DFT results

- HgZn4Te5 in R3m, no. 160: TM m_h* (harmonic average over directions) 0.207 mₑ
- monoclinic HfO2 in P21/c, Ba on Hf's site next to N on O's site: HSE (remark: Ba_Hf–N_O(+4) may not be converged; the host may rearrange around Ba_Hf–N_O(+4)) total magnetisation (charge state +4) 1 μB
- FeAs2 in Pnnm, holes: HSE06 with spin–orbit coupling thermopower S with 1e+18 carriers/cm³ at 300 K 468 μV/K, thermopower S with 1e+19 carriers/cm³ at 300 K 274 μV/K, thermopower S with 1e+20 carriers/cm³ at 300 K 126 μV/K
- BiYO3/BaSnO3 interface (substrate: BaSnO3(001)): a dielectric-dependent hybrid with spin–orbit coupling VBO (BiYO3 relative to BaSnO3) 1.384 eV, computed E_g(BiYO3) 3.602 eV, computed E_g(BaSnO3) 3.031 eV
- La2Ag2Au3 in Cmcm, no. 63: r²SCAN L* (CIELAB colour) 79, color coordinate a* 2, yellowness (b*) 11, CIELAB chroma 11
- Ti2V2Mo3 in R-3m, no. 166: r²SCAN plasma frequency ω_p 4.60 eV, Fermi velocity v_F (rms) 3.72 ×10⁵ m/s, electrical resistivity times electron MFP 9.70 ×10⁻¹⁶ Ω m², ω_p,min 4.37 eV, Drude plasma energy (maximum over directions) 4.72 eV, ρλ along the most favorable axis 9.28 ×10⁻¹⁶ Ω m²
- GaVMoO6 in P42nm: r2SCAN+U hydrostatic pressure coefficient of the energy gap -4.9 meV/GPa, computed volume deformation potential of the band gap a_V 1.20 eV, computed volume deformation potential of the minimum direct band gap 1.20 eV, normalized volume derivative of the magnetic moment, (V/M)(dM/dV) 0.53, B 245 GPa
- In2AlAs3 in I-4m2, no. 119: r2SCAN+rVV10 modulus of rigidity (G) 33 GPa, elastic modulus 85 GPa
- caesium hexafluorogermanate in Fm-3m, no. 225: DFT-LDA computed direct band gap 6.231 eV
- ZnCd4S2Se3 in R3m, no. 160, under biaxial strain of +2% in the (0001) plane: r²SCAN lowest zone-center optical phonon frequency (negative if imaginary) 26.30 cm^-1
- MgAg2Au8 in C2/m, no. 12: r²SCAN average Bader charge of Mg 1.66 e, average Bader charge of Ag 0.25 e, average Bader charge of Au -0.27 e
- I4/mcm SrS2(112) on P-43m Cu3TaTe4(110): r2SCAN+rVV10 with HSE06 band edges VBO (SrS2 relative to Cu3TaTe4) -0.30 eV, CBO (SrS2 relative to Cu3TaTe4) 0.44 eV